First-principles data

Task: estimate the r2SCAN+rVV10 result for CsGe7P15 in R3m.
Answer: unit cell volume (hexagonal axes) 1486 Å³ and number of formula units Z 3

Q: What does PBE give for YCu$_2$ in P6/mmm?
A: The unit cell volume (Z = 1) is 55.68 Å³.

Q: What does optB88-vdW give for zinc-blende BP?
A: The unit-cell volume is 97.20 Å³ and the number of formula units Z is 4.

Task: estimate the HISS result for WCo$_2$Cu in I4/mmm (remark: doubtful: a missing or small moment may come from starting with too little spin, or none).
Answer: unit-cell volume 91.09 Å³, number of formula units Z 2 and volume per atom 11.39 Å³

Task: estimate the PET-MAD-S 1.6 (machine-learned potential) result for K$_5$H$_4$F in R$\bar{3}$m.
Answer: cell volume (hexagonal axes, 30 atoms) 642.9 Å³

Q: What does TM give for ZrAuGa$_2$ in P4/mmm?
A: The conventional cell volume (4 atoms) is 68.67 Å³.

Task: estimate the PBEsol result for rock-salt RbH in Fm$\bar{3}$m.
Answer: unit-cell volume (Z = 4) 208.2 Å³

Task: estimate the r2SCAN+U result for CaNiO$_3$ in P6$_3$/mmc.
Answer: unit cell volume 109.1 Å³ and number of atoms in the cell 10